Computed values

Compound & Symmetry & Method & Remark & Total magnetization [μB per formula unit] \\
\hline
Mn2FePb & F-43m & DFT (r2SCAN) & not the ground state & 10.47 \\
LaY2O4 & R-3m & r2SCAN+rVV10 & the magnetic order is undecided & 0.45 \\
FePt3 & P4/mmm & OFR2 & - & 0.00 \\
YAg$_{3}$PdO$_{4}$ & Pnma, no. 62 & r2SCAN+rVV10 & - & 0.00 \\
CrRh2Pb & I4/mmm & optB88-vdW & - & 0.00 \\
CuMnPtS$_{4}$ & Imma, no. 74 & DFT (r2SCAN) & - & 0.00 \\
ScV$_{2}$N$_{2}$I & P$\bar{6}$m2, no. 187 & optB88-vdW & another spin order may be lower & 0.94 \\
LiTaN$_{2}$ & R$\bar{3}$m, no. 166 & DFT (PBE) & - & 0.00 \\
Ca$_{2}$YO$_{3}$ & Immm, no. 71 & DFT (r2SCAN) & - & 0.00 \\
Zr$_{2}$P$_{3}$S & P4/nmm, no. 129 & r2SCAN+rVV10 & - & 0.00 \\
MnAl2Ge & Cmcm & DFT (PBEsol) & - & 0.38 \\
Hf$_{6}$Be$_{16}$B$_{7}$ & Fm$\bar{3}$m, no. 225 & DFT (r2SCAN) & - & 0.00 \\
Co2Al & P63/mmc & DFT (r2SCAN) & another spin order may be lower & 2.89 \\
Mn2Fe4Al3In3 & I4/mmm & HSE12 & doubtful: it relaxed to a cell whose proportions differ from the given one's by over 8%; another spin order may be lower & 19.81 \\
PtS$_{2}$ & R$\bar{3}$m, no. 166 & HSE06+D3 & - & 0.00 \\
FeOCl & Pmmn, no. 59 & LAK & in its own antiferromagnetic order & 0.00 \\
orthorhombic CeRuB4 & Cmmm, #65 & DFT (r2SCAN) & - & 0.00 \\
LiV$_{3}$O$_{4}$ & Cmmm, no. 65 & DFT (r2SCAN) & - & 0.00 \\
calcio-olivine (Ca$_{2}$SiO$_{4}$) & - & DFT (r2SCAN) & - & 0.00 \\
MnTiNbAu & P4mm, no. 99 & r2SCAN+SOC & another spin order may be lower & 2.79 \\
Sc2GaAl & Cmcm & DFT (r2SCAN) & the magnetic order is undecided & 0.39 \\
CrWFe$_{2}$Ga$_{4}$Ge$_{4}$ & I$\bar{4}$2m, no. 121 & DFT (PBE) & another spin order may be lower & 5.07 \\
BaSnF6 & R-3 & DFT (r2SCAN) & - & 0.00 \\
AgSbSiO5 & C2/c & r2SCAN0 & - & 0.00 \\